| Crystal | Space group | Case | Functional | Result |
|---|---|---|---|---|
| Ca2P2Se6 | P21/c | hole carriers | r2SCAN with spin–orbit coupling | absolute Seebeck coefficient S(T = 600 K) at doping level N = 1e+18 cm⁻³ 748 uV/K; absolute Seebeck coefficient S(T = 600 K) at doping level N = 1e+19 cm⁻³ 549 uV/K; absolute Seebeck coefficient S(T = 600 K) at doping level N = 1e+20 cm⁻³ 351 uV/K; absolute Seebeck coefficient S(T = 600 K) at doping level N = 1e+21 cm⁻³ 155 uV/K |
| Rh4Pd2Pt | R-3m | - | DFT-PBEsol | total magnetic moment per atom 0.00 μB/atom |